C<sub>4</sub>Cl<sub>4</sub>S<sub>3</sub> in P-1, triclinic by HSE06+D3(BJ) -> unit cell volume (22 atoms) 458.4 Å³
Y<sub>2</sub>OS<sub>2</sub> in Ibam, orthorhombic by r²SCAN -> cell volume V 388.7 Å³, number of formula units Z 4, volume per atom 19.43 Å³
In<sub>2</sub>AlAs<sub>3</sub> in P3m1, trigonal by PBEsol -> unit cell volume 158.2 Å³, number of formula units Z 1
Heusler Co<sub>2</sub>MnSi in Fm-3m, cubic by r²SCAN -> volume of the unit cell 174.1 Å³, number of formula units Z 4
GaNbO4 in Cmmm by MACE-MPA-0 (machine-learned potential) -> cell volume 136.7 Å³, number of atoms in the cell 12
YScP<sub>2</sub> in R-3m, rhombohedral by r²SCAN -> volume of the unit cell (hexagonal axes, Z = 3) 250.2 Å³
Pd<sub>4</sub>GeSi in P-6, hexagonal by PBEsol -> cell volume 258.1 Å³, number of atoms in the cell 18
Fe3Nb4O12F2 in R-3m by PBE+U -> volume of the conventional unit cell (hexagonal axes, Z = 3) 844.8 Å³
K4Li4Te3Se in Pm by PET-OMAD-S (machine-learned potential) -> conventional cell volume 321.7 Å³, number of formula units Z 1
Tl2Ba2GeSe5 in P21 by r²SCAN -> conventional cell volume (40 atoms) 1288 Å³
Cr3F7 in P2/c by r²SCAN+U -> volume of the conventional unit cell (20 atoms) 274.6 Å³
AgBiSBr<sub>2</sub> in Cmcm, orthorhombic by optB86b-vdW -> volume of the unit cell 518.2 Å³, number of atoms in the cell 20
As<sub>4</sub>S<sub>3</sub>Te<sub>3</sub> in R3m, rhombohedral by r²SCAN+rVV10 -> volume of the conventional unit cell (hexagonal axes, 30 atoms) 722.7 Å³
Sr<sub>2</sub>PbTiO<sub>6</sub> in I4/m, tetragonal by PBEsol -> unit cell volume (Z = 2) 262.5 Å³
HgZr<sub>2</sub>Br<sub>4</sub> in C2/m, monoclinic by r²SCAN+rVV10 -> volume of the unit cell (Z = 2) 420.4 Å³
K<sub>5</sub>AuAs<sub>2</sub> in P6<sub>3</sub>/mmc, hexagonal by PBE -> volume of the unit cell (16 atoms) 567.4 Å³